Formula; Space group; Theory; Computed energy band gap [eV]
AgAl₆CuW₄; C2/m; hybrid DFT (HSE06); 0.0
MnN₂Zr; Pnma; hybrid DFT (HSE06); 1.9